| Crystal | Space group | System | Method | Remark | Result |
|---|---|---|---|---|---|
| ZrVMoN3 | I4mm | fixed ZrTiMoN3 cell | r2SCAN meta-GGA | doubtful: the cells may be in different spin or electronic states, so their differences needn't come from the stated change | mean density of states in a window of roughly ±0.2 eV centred on E_F 0.446 states/eV per atom |
| AgCo3CuAl3 | P4mm | - | r2SCAN meta-GGA | - | mean density of states in a window of roughly ±0.2 eV centred on E_F 0.429 states/eV per atom; spin polarisation near the Fermi level -42.63 %; largest local spin magnetic moment μ_spin 1.927 μ_B |
| Ni2InAuSn2 | P-4m2 | - | HISS | - | mean density of states in a window of roughly ±0.2 eV centred on E_F 0.352 states/eV per atom |
| Nb4CuGa | I422 | - | SCAN | - | mean density of states in a window of roughly ±0.2 eV centred on E_F 0.750 states/eV per atom |
| Hf4N2AsSb | P-6m2 | - | DFT-LDA | - | mean density of states in a window of roughly ±0.2 eV centred on E_F 0.340 states/eV per atom |
| TaNbN | P2_1/m | (010) slab, slab thickness = 4.6 Å | r2SCAN meta-GGA | - | mean density of states in a window of roughly ±0.2 eV centred on E_F 0.643 states/eV per atom |
| La2PdIrGa4 | Amm2 | - | BEEF-vdW | doubtful: it relaxed to a cell whose proportions differ from the given one's by over 8% | mean density of states in a window of roughly ±0.2 eV centred on E_F 0.751 states/eV per atom |
| Fe5CoNi | Cm | biaxially strained by -4.5% in the (100) plane | optB88-vdW | - | mean density of states in a window of roughly ±0.2 eV centred on E_F 0.957 states/eV per atom; spin polarisation near the Fermi level -57.61 %; largest local spin magnetic moment μ_spin 2.641 μ_B |